Calculated properties

NaAlTe2 (C2) by r²SCAN → magnetic moment 0.0 μB per atom
Y4ZnSi3 (Pmm2) by r²SCAN (remark: the magnetic order is undecided) → magnetic moment 0.1 μB per atom